First-principles data

Pd3NiZr2HfAs4 [Pm] by r2SCAN meta-GGA → unit cell volume (Z = 1) 194.7 Å³